Q: What does r2SCAN+rVV10 give for In2Sn2Bi (I4/mmm, #139)?
A: The CIE 1976 lightness is 93, the CIELAB a* is -1, the b* coordinate in CIELAB colour space is -1 and the C*ab is 1.